Computed values

SnInLi2 (Fm-3m) by r2SCAN meta-GGA => volume of the unit cell 313.1 Å³, number of atoms in the cell 16